Calculated properties

Formula; Symmetry; Functional; Result
V2CoPt2; C2/m, #12; DFT-r2SCAN; "nearest neighbours (V–Pt) 2.59 Å; nearest neighbours (V–Co) 2.61 Å"
MgTaCoIr; F-43m, #216; DFT-r2SCAN; "nearest neighbours (Mg–Co) 2.68 Å; nearest neighbours (Mg–Ir) 2.68 Å; nearest neighbours (Ta–Co) 2.68 Å"
Sr3ThTe7; Imm2, #44; r2SCAN+rVV10; "nearest neighbours (Te–Te) 2.74 Å; nearest neighbours (Th–Te) 3.13 Å; nearest neighbours (Sr–Te) 3.31 Å"
Ba2CaAlGe2; Ibam, #72; DFT-r2SCAN; "nearest neighbours (Al–Ge) 2.68 Å; nearest neighbours (Ca–Ge) 2.98 Å; nearest neighbours (Ba–Ge) 3.31 Å"
Sc2Fe2C3; C2/m, #12; DFT-r2SCAN; "nearest neighbours (Fe–C) 1.83 Å; nearest neighbours (Sc–C) 2.24 Å"
Mg2RuGa3; P63/mmc, #194; DFT-r2SCAN; "nearest neighbours (Ru–Ga) 2.58 Å; nearest neighbours (Mg–Ga) 2.91 Å"
C12H26Cl2N2O2; P-1, #2; r2SCAN+rVV10; "nearest neighbours (H–O) 0.98 Å; nearest neighbours (H–N) 1.03 Å; nearest neighbours (C–H) 1.09 Å; nearest neighbours (H–Cl) 2.04 Å"
IrCu3; R-3m; DFT-r2SCAN; "nearest neighbours (Cu–Cu) 2.51 Å; nearest neighbours (Ir–Ir) 2.62 Å"
Sc6PdGa3; P21/m, #11; DFT-r2SCAN; "nearest neighbours (Sc–Pd) 2.72 Å; nearest neighbours (Sc–Ga) 2.75 Å; nearest neighbours (Sc–Sc) 2.98 Å"
Ag4Al5; Cm, #8; DFT-r2SCAN; "nearest neighbours (Ag–Al) 2.67 Å; nearest neighbours (Al–Al) 2.75 Å"
(NH4)2MoS4; Pnma, #62; r2SCAN+rVV10; "nearest neighbours (N–H) 1.02 Å; nearest neighbours (Mo–S) 2.17 Å"
Ta6Nb5; C2/m, #12; DFT-r2SCAN; "nearest neighbours (Nb–Nb) 2.80 Å; nearest neighbours (Ta–Nb) 2.83 Å; nearest neighbours (Ta–Ta) 2.83 Å"